Simulation summary

A single Sn ↔ Zr site swap in Zr₅Sn₃O [P6₃/mcm, No. 193] (charge: 0) was studied in r²SCAN, where its ΔE for site exchange of a nearby atom pair equals 4.04 eV.
Within r²SCAN, Ni₃GeP [Cm, No. 8] is found to have an E_f of -0.33 eV per atom.
Within r2SCAN with HSE06 band edges, largely disordered La₃Cr on a-ZrO₂, interfacial oxygen 2 nm⁻² (remark: a learned potential made the glass; doubtful) is found to have a p-SBH of 4.401 eV.
Within r2SCAN+rVV10, MgIn₂GeN₄ [Pmn2₁, No. 31] is found to have a net magnetization of 0.00 Bohr magnetons per atom.